Simulation summary

1. amorphous Co40Fe35Zr17B8: r²SCAN (remark: a learned potential made the glass) mass density ρm 7.731 g/cm^3, average coordination number 12.2, average nearest-neighbor bond length 2.623 Å, energy of formation from the elements -0.0267 eV per atom
2. AuSi (C2/m): r²SCAN real part of the relative permittivity at 633 nm 9.7, imaginary part of the relative permittivity at 633 nm 16